crystal & symmetry & theory & result \\
\hline
Ba13Au2 & P-1 & DFT-r2SCAN & elastic stiffness constant C11 17.4 GPa; elastic stiffness constant C12 4.6 GPa; elastic stiffness constant C13 4.7 GPa; elastic stiffness constant C22 16.7 GPa; elastic stiffness constant C23 6.0 GPa; elastic stiffness constant C33 17.3 GPa \\
ordered Sn0.5Ge0.5S & Pmc21, orthorhombic & r2SCAN+rVV10 & elastic stiffness constant C44 25.9 GPa; elastic stiffness constant C55 27.3 GPa; elastic stiffness constant C66 39.5 GPa \\
Ba4OF6 & P63mc & DFT-r2SCAN & elastic stiffness constant C11 67.3 GPa; elastic stiffness constant C12 59.1 GPa; elastic stiffness constant C13 30.8 GPa; elastic stiffness constant C33 48.5 GPa; elastic stiffness constant C44 13.0 GPa \\
HgC4N2H4Br2 & C2/m, monoclinic & r2SCAN+rVV10 & elastic stiffness constant C46 -2.2 GPa \\
CuPdSe & C2/m, monoclinic & DFT-r2SCAN & elastic stiffness constant C11 179 GPa; elastic stiffness constant C12 88.5 GPa; elastic stiffness constant C13 92.7 GPa; elastic stiffness constant C22 125 GPa; elastic stiffness constant C23 85.5 GPa; elastic stiffness constant C33 97.8 GPa \\
CaPt5 & P6/mmm, hexagonal & DFT-r2SCAN & elastic stiffness constant C11 268 GPa; elastic stiffness constant C12 125 GPa; elastic stiffness constant C13 129 GPa; elastic stiffness constant C33 390 GPa; elastic stiffness constant C44 72.8 GPa \\
SrCdB2O5 & C2/c & DFT-r2SCAN & elastic stiffness constant C46 2.1 GPa \\
Ca5CdO6 & C2/m, monoclinic & DFT-r2SCAN & elastic stiffness constant C46 0.0 GPa \\
Sr11InSb9 & Iba2, orthorhombic & r2SCAN+rVV10 & elastic stiffness constant C11 72.5 GPa; elastic stiffness constant C12 19.9 GPa; elastic stiffness constant C13 17.9 GPa; elastic stiffness constant C22 55.4 GPa; elastic stiffness constant C23 22.6 GPa; elastic stiffness constant C33 70.5 GPa \\
Bi3ScTi3O12 & Pc, monoclinic & DFT-r2SCAN & elastic stiffness constant C46 3.5 GPa \\
NiO2F & P-1, triclinic & r2SCAN+U+rVV10 & elastic stiffness constant C45 0.0 GPa; elastic stiffness constant C46 0.3 GPa; elastic stiffness constant C56 -0.1 GPa \\
Dy5Ga3 & I4/mcm & DFT-r2SCAN & elastic stiffness constant C11 111 GPa; elastic stiffness constant C12 39.5 GPa; elastic stiffness constant C13 46.4 GPa; elastic stiffness constant C33 76.9 GPa; elastic stiffness constant C44 45.4 GPa; elastic stiffness constant C66 43.8 GPa \\